* CsSc6Mg6B18 in P-62m, no. 189: r2SCAN+rVV10 calculated energy band gap 0.00 eV
* (HfO2)0.701(Ta2O5)0.299 glass: r2SCAN+rVV10 (remark: a learned potential made the glass) electronic contribution to the dielectric constant 4.48, static dielectric constant ε_0 19.9
* SrPtZnAl2 in I4mm, no. 107: PET-OMat-S (machine-learned potential) lowest optical-branch frequency at the BZ center (negative for an imaginary mode) 89.45 cm^-1
* cubic K2Te(110) covered by cubic Ca(100), lattice match 3: r2SCAN+rVV10 (remark: this method failed a lab check: work of separation) separation work 0.458 J/m²